DFT results

We ran r2SCAN+rVV10 on C₅H₆N₄O in P2₁/c and found that its first-neighbor distance r(H–O) is 1.00 angstrom, its first-neighbor distance r(H–N) is 1.01 angstrom, its first-neighbor distance r(C–H) is 1.08 angstrom and its first-neighbor distance r(C–N) is 1.30 angstrom.
We ran DFT-r2SCAN on NaYO2 in C2/c and found that its second-order elastic constant C46 is -9.7 GPa.
When Ag₄AlSc₅ in P4/mmm is calculated with PET-OMat-S (machine-learned potential), the c44 is 47.98 GPa, the VRH Poisson's ratio is 0.347, the polycrystalline P-wave velocity is 4.475 km/s, the transverse wave speed c_T in a polycrystalline solid is 2.166 km/s and the Debye temperature derived from elastic moduli is 266.3 K.
We ran HSE06 + spin-orbit coupling on free holes in CaLaNO in P4/mmm and found that its Seebeck coefficient S at T = 300 K and doping concentration 1e+18 cm⁻³ is 449 μV/K, its Seebeck coefficient S at T = 300 K and doping concentration 1e+19 cm⁻³ is 258 μV/K, its Seebeck coefficient S at T = 300 K and doping concentration 1e+20 cm⁻³ is 108 μV/K and its Seebeck coefficient S at T = 300 K and doping concentration 1e+21 cm⁻³ is 43 μV/K.
We ran DFT-r2SCAN on AsLaPdRhSn in P4/nmm and found that its number of electrons in occupied 5d states per La atom is 2.1, its occupied La 5d band center relative to the Fermi level is -2.54 eV, its number of electrons in occupied 4f states per La atom is 0.2, its occupied La 4f band center relative to the Fermi level is -1.87 eV, its number of electrons in occupied 4d states per Rh atom is 8.3 and its occupied Rh 4d band center relative to the Fermi level is -2.87 eV.
We ran r2SCAN+U on CuFe₃Mn₂O₂₄P₆ in P1 and found that its electron effective mass along [010] is 1.5 m0, its effective electron mass at 16° to the a* axis is 7.3 m0 and its electron m* at 17° relative to the c axis is 12 m0.
We ran DFT-r2SCAN on Ca₂O₅S in C2/m and found that its electron effective mass along [010] is 0.59 m0, its effective electron mass at 2° to the a* axis is 0.69 m0 and its electron m* at 2° relative to the c axis is 0.82 m0.
When calcite-type BO₃V in R3̄c (after r2SCAN+U structural relaxation) is calculated with PBEsol with its own U and V, the site-resolved spin magnetic moment of V is 1.61 μB.
We ran DFT (LDA) on Ag2NiAu in P4/mmm (at 3 GPa) and found that its cell volume per atom is 14 Å³ per atom.
When Cd₄P₃Rb in R3̄m is calculated with r2SCANh, the theoretical energy band gap is 0.7 eV.
We ran DFT-r2SCAN on Hf₃MgN₆Zr₂ in C2/m and found that its density of states at the Fermi energy is 0.18 per eV per atom.
We ran DFT-PBEsol on AsLa₄Te₃ in R3̄m and found that its formation energy from the elements is -1.6 eV atom⁻¹.